Computed values

crystal, symmetry, method, unit cell volume (12 atoms) [Å³], volume per atom [Å³]
hexagonal WSeS, "P-6m2, no. 187", GFN1-xTB (tight binding), 214.9, 17.91